Simulation summary

Compound & Space group & Case & Theory & Result \\
\hline
Ru2ZnTe & Fm-3m & - & r²SCAN & E_form 0.07 eV atom⁻¹ \\
ZrTe2 & P-3m1 & free-standing 2D crystal, N = 2 layers & PBE+D3(BJ) & cleavage energy Ecl 0.59 J/m² \\
Li2SnSe2 & P-3m1 & - & HSEsol & E_form -0.95 eV atom⁻¹ \\
Li2CuInAs2 & I-42d & - & r2SCAN+rVV10 & density ρ 5.23 g cm⁻³; decomposition energy (negative if stable) 32 meV per atom; atomisation energy per atom 3.16 eV atom⁻¹ \\
TaWTiRu & F-43m & - & GGA-PBEsol & elastic stiffness c44 73.46 GPa; polarization-averaged intraband plasma energy 5.410 eV; direction-averaged ρλ 11.62 10⁻¹⁶ Ω m²; Poisson's ratio νH in the Hill approximation 0.346; speed of sound (longitudinal, polycrystalline) 5.082 km s⁻¹; polycrystalline transverse sound velocity 2.463 km s⁻¹ \\
LaAl2Ge2 & P-3m1 & uniaxial ε_[0001] = +2%, ε⊥ = 0 & r²SCAN & DOS within ~0.2 eV of EF 0.359 states/eV per atom; polarization-averaged intraband plasma energy 4.302 eV; Drude plasma frequency for light polarized in the basal plane 5.078 eV; Drude plasma energy ħω_p along the c axis 1.984 eV; direction-averaged ρλ 18.55 10⁻¹⁶ Ω m²; (ρλ)_ab 13.60 10⁻¹⁶ Ω m² \\
LiBaAs & P-6m2 & - & r2SCAN+rVV10 & density ρ 4.53 g cm⁻³; decomposition energy (negative if stable) 44 meV per atom; atomisation energy per atom 3.45 eV atom⁻¹ \\
BaAc2O4 & I-42d & - & r²SCAN & density ρ 8.84 g cm⁻³; atomisation energy per atom 6.20 eV atom⁻¹ \\
CdI2 & - & sheet, two layers, turned 180°, I over a deeper I & DFT-LDA & interlayer binding energy Eb of the two sheets 0.155 J/m² \\
ErMg3 & Fm-3m & - & GGA-PBEsol & mean linear thermal expansion coefficient at 300 K (full QHA, PBEsol) 20.5 ×10⁻⁶ K⁻¹; proportion of the expansion from γ > 0 modes offset by γ < 0 modes at 300 K in PBEsol 0.0 %; isentropic temperature-pressure coefficient (PBEsol, 300 K) 10.1 K/GPa \\
CaLuPd2 & P4/mmm & - & r²SCAN & density ρ 8.49 g cm⁻³; decomposition energy (negative if stable) -9 meV per atom; atomisation energy per atom 4.49 eV atom⁻¹; D(EF) 0.51 per eV per atom \\
BeCdSi2P4 & I-42m & - & GGA-PBE & density ρ 3.29 g cm⁻³; atomisation energy per atom 3.68 eV atom⁻¹ \\